DFT results

According to r2SCAN meta-GGA, rhombohedral BaBiO3 (R-3) (+2.25% biaxial strain in the (11-20) plane, other dimensions held) has an average in-plane stress (σxx + σyy)/2 (tensile > 0) of 5.168 GPa.